SrIr2GeSi [I4mm] | r²SCAN | modulus of the germanium nuclear quadrupole coupling e²Qq/h 15.4 MHz | Ge NQR frequency ν$_{NQR}$ (highest line) 2.57 MHz | electric field gradient V$_{zz}$ at Si 2.85 ×10²¹ V/m² | quadrupole asymmetry parameter for silicon 0.00
NaEuAs$_2$O$_7$ [C2, No. 5] | r²SCAN | modulus of the arsenic nuclear quadrupole coupling e²Qq/h 100 MHz | As NQR frequency ν$_{NQR}$ (highest line) 50.2 MHz